Computed values

Crystal	Space group	Case	Functional	Remark	Formation energy [eV/atom]
CsRbCa2P2	P4mm, tetragonal	-	DFT-HSE06	-	-0.85
thallous dichromate (Tl2Cr2O7)	P-1, triclinic	-	DFT-r2SCAN	-	-1.63
YbYCl6	C2, monoclinic	-	r2SCAN+rVV10	-	-2.54
In2CO	R-3m, rhombohedral	-	r2SCAN+rVV10	-	-0.22
thorium oxide sulfide (ThOS)	P4/nmm, tetragonal	-	DFT-HSE06	-	-3.24
Pa2VF11	C2/c, monoclinic	-	DFT-r2SCAN	-	-3.85
Sr2Cu3Sn5	Ibam, orthorhombic	-	DFT-r2SCAN	-	-0.35
TiIr	Cmmm, orthorhombic	-	DFT (LDA)	doubtful: it includes the strain energy of another functional's geometry	-0.88
Y4Ni2C5	Pmm2	-	DFT-r2SCAN	-	-0.47
Y3In2Al	Cmmm, orthorhombic	-	DFT-r2SCAN	-	-0.54
Mg2HfGeO6	R3, rhombohedral	R3 configuration, 54% heteroatomic pairs	DFT-HSE06	-	-2.74
Cu3Sn4	C2/m, monoclinic	-	DFT-r2SCAN	-	0.08